Task: estimate the r²SCAN+SOC result for hole transport in hexagonal Zr2NiP2 in P63/mmc (remark: The undoped crystal's own electrons and holes change the coefficient by 10 μV/K or more up to 10²¹ per cm³ at 300 K, up to 10²¹ at 600 K and up to 10²¹ at 900 K, and the second set's often at heavier doping and lower temperature too. Those values, of which some even have their sign reversed, hang on the overlap, and on giving electrons and holes the same relaxation time. r2SCAN can close a real gap. HSE06 gives these bands no gap).
Answer: S at carrier concentration 1e+18 cm⁻³ and T = 300 K -12 uV/K, S at carrier concentration 1e+19 cm⁻³ and T = 300 K -12 uV/K and S at carrier concentration 1e+20 cm⁻³ and T = 300 K -10 uV/K

Q: What does HSE06+SOC give for electrons in AgZnGaTe3 in Cm?
A: The S at carrier concentration 1e+18 cm⁻³ and T = 300 K is -240 uV/K, the S at carrier concentration 1e+19 cm⁻³ and T = 300 K is -128 uV/K and the S at carrier concentration 1e+20 cm⁻³ and T = 300 K is -68 uV/K.

Q: What does r²SCAN+SOC give for electrons in Sr5Ge3 in I4/mcm (remark: The undoped crystal's own electrons and holes change the coefficient by 10 μV/K or more up to 10²⁰ per cm³ at 300 K, up to 10²¹ at 600 K and up to 10²¹ at 900 K, and the second set's often at heavier doping and lower temperature too. Those values, of which some even have their sign reversed, hang on the overlap, and on giving electrons and holes the same relaxation time. r2SCAN can close a real gap. HSE06 gives these bands no gap)?
A: The S at carrier concentration 1e+18 cm⁻³ and T = 300 K is 17 uV/K, the S at carrier concentration 1e+19 cm⁻³ and T = 300 K is 17 uV/K, the S at carrier concentration 1e+20 cm⁻³ and T = 300 K is 14 uV/K and the S at carrier concentration 1e+21 cm⁻³ and T = 300 K is -28 uV/K.

Q: What does r²SCAN+SOC give for electrons in Li3Ga(BO3)2 in P-1?
A: The S at carrier concentration 1e+18 cm⁻³ and T = 300 K is -435 uV/K, the S at carrier concentration 1e+19 cm⁻³ and T = 300 K is -242 uV/K, the S at carrier concentration 1e+20 cm⁻³ and T = 300 K is -85 uV/K and the S at carrier concentration 1e+21 cm⁻³ and T = 300 K is -19 uV/K.

Q: What does HSE06+SOC give for hole transport in rhombohedral Sb2TeS2 in R3m?
A: The S at carrier concentration 1e+18 cm⁻³ and T = 300 K is 535 uV/K, the S at carrier concentration 1e+19 cm⁻³ and T = 300 K is 342 uV/K, the S at carrier concentration 1e+20 cm⁻³ and T = 300 K is 176 uV/K and the S at carrier concentration 1e+21 cm⁻³ and T = 300 K is 57 uV/K.

Q: What does HSE06+SOC give for holes in MoAl3 in C2/m?
A: The S at carrier concentration 1e+18 cm⁻³ and T = 300 K is -40 uV/K, the S at carrier concentration 1e+19 cm⁻³ and T = 300 K is 239 uV/K, the S at carrier concentration 1e+20 cm⁻³ and T = 300 K is 139 uV/K and the S at carrier concentration 1e+21 cm⁻³ and T = 300 K is 43 uV/K.

Task: estimate the r²SCAN+SOC result for n-type carriers in monoclinic Bi2GeO5 in C2/c.
Answer: S at carrier concentration 1e+18 cm⁻³ and T = 300 K -556 uV/K, S at carrier concentration 1e+19 cm⁻³ and T = 300 K -359 uV/K and S at carrier concentration 1e+20 cm⁻³ and T = 300 K -175 uV/K

Q: What does r²SCAN+SOC give for n-type carriers in tetragonal Cd(BH4)2 (cadmium tetrahydroborate) in P42nm?
A: The S at carrier concentration 1e+18 cm⁻³ and T = 300 K is -383 uV/K, the S at carrier concentration 1e+19 cm⁻³ and T = 300 K is -195 uV/K and the S at carrier concentration 1e+20 cm⁻³ and T = 300 K is -65 uV/K.

Task: estimate the HSE06+SOC result for holes in CaLaCuSe2S in Cmcm.
Answer: S at carrier concentration 1e+18 cm⁻³ and T = 300 K 488 uV/K, S at carrier concentration 1e+19 cm⁻³ and T = 300 K 296 uV/K, S at carrier concentration 1e+20 cm⁻³ and T = 300 K 144 uV/K and S at carrier concentration 1e+21 cm⁻³ and T = 300 K 62 uV/K

Task: estimate the r²SCAN+SOC result for holes in pyrochlore Lu2Ge2O7 in Fd-3m.
Answer: S at carrier concentration 1e+18 cm⁻³ and T = 300 K 755 uV/K, S at carrier concentration 1e+19 cm⁻³ and T = 300 K 557 uV/K, S at carrier concentration 1e+20 cm⁻³ and T = 300 K 359 uV/K and S at carrier concentration 1e+21 cm⁻³ and T = 300 K 169 uV/K

Task: estimate the r²SCAN+SOC result for n-type carriers in orthorhombic Al2SnS4 in Cccm.
Answer: S at carrier concentration 1e+18 cm⁻³ and T = 300 K -502 uV/K, S at carrier concentration 1e+19 cm⁻³ and T = 300 K -305 uV/K, S at carrier concentration 1e+20 cm⁻³ and T = 300 K -125 uV/K and S at carrier concentration 1e+21 cm⁻³ and T = 300 K -57 uV/K

Task: estimate the HSE06+SOC result for n-type carriers in hexagonal La3AgSnS7 in P63.
Answer: S at carrier concentration 1e+18 cm⁻³ and T = 300 K -547 uV/K, S at carrier concentration 1e+19 cm⁻³ and T = 300 K -351 uV/K, S at carrier concentration 1e+20 cm⁻³ and T = 300 K -170 uV/K and S at carrier concentration 1e+21 cm⁻³ and T = 300 K -63 uV/K